Simulation summary

| Formula | Space group | Functional | Optical transition energy (median) [eV] |
|---|---|---|---|
| Al₃B₃N₃SbP₂ | P31m | SCAN | 5.866 |